Computed values

titanium ditelluride (TiTe2) (P63mc, No. 186) | LDA (VWN) | density of states N(E) averaged over approximately E_F ± 0.2 eV: 0.531 states/eV per atom
Al2Cu2PtIrTa2 (P-4m2, No. 115), fixed Zr2IrPtCu2Al2 cell | DFT (PBEsol) | density of states N(E) averaged over approximately E_F ± 0.2 eV: 0.409 states/eV per atom
Pd2La2GeAs (P-6m2, No. 187) | vdW-DF-cx | density of states N(E) averaged over approximately E_F ± 0.2 eV: 0.562 states/eV per atom
GaRu8 (I4/mmm, No. 139) | r2SCAN meta-GGA | density of states N(E) averaged over approximately E_F ± 0.2 eV: 0.774 states/eV per atom | arithmetic mean of the Voigt and Reuss shear moduli: 153.1 GPa | Young's modulus E in the Hill approximation: 390.0 GPa | elastic tensor component C11: 474.3 GPa | elastic tensor component C12: 193.3 GPa | elastic tensor component C13: 195.7 GPa
Fe7Co (Fm-3m, No. 225) | TASK | density of states N(E) averaged over approximately E_F ± 0.2 eV: 0.777 states/eV per atom | spin polarisation near the Fermi level: -64.92 % | max. atomic spin moment m_s: 2.955 μ_B
VTiSi (P4/nmm, No. 129), uniaxial strain ε = -1% along [100] | r²SCAN+rVV10 | density of states N(E) averaged over approximately E_F ± 0.2 eV: 0.507 states/eV per atom
CaBaSb (P4/nmm, No. 129) | r²SCAN-L | density of states N(E) averaged over approximately E_F ± 0.2 eV: 1.643 states/eV per atom
Nb4Pt3Rh (Pmmm) | DFT (PBEsol) | density of states N(E) averaged over approximately E_F ± 0.2 eV: 0.625 states/eV per atom | arithmetic mean of the Voigt and Reuss shear moduli: 126.2 GPa | Young's modulus E in the Hill approximation: 324.9 GPa | polycrystalline Poisson's ratio ν (Hill average): 0.287 | longitudinal wave velocity of the polycrystalline aggregate: 5.492 km/s | transverse acoustic velocity v_T in polycrystalline form: 3.001 km/s
InV4C2Sb (P-6m2, No. 187), (11-20) surface plane, slab thickness = 4.6 Å | r²SCAN+SOC | density of states N(E) averaged over approximately E_F ± 0.2 eV: 0.602 states/eV per atom
AuCu3-type Pd3Y | HSE06 hybrid DFT | density of states N(E) averaged over approximately E_F ± 0.2 eV: 0.234 states/eV per atom | avg. Fermi velocity v_F: 8.021 10⁵ m/s
gallium selenide (GaSe) (I4/mmm, No. 139) | MS0 | density of states N(E) averaged over approximately E_F ± 0.2 eV: 0.134 states/eV per atom
AlNiSc2 (Pmm2, No. 25) | HISS | density of states N(E) averaged over approximately E_F ± 0.2 eV: 0.299 states/eV per atom | avg. Fermi velocity v_F: 5.561 10⁵ m/s